Computed values

| formula | symmetry | theory | N_V (300 K) [cm⁻³] | splitting between the top valence band and the next same-spin band [eV] | absolute energy difference between the majority- and minority-spin VBMs [eV] |
|---|---|---|---|---|---|
| Ag2GaCrF8 | Cmmm | r2SCAN+U | 3.8e+20 | 0.13 | 0.19 |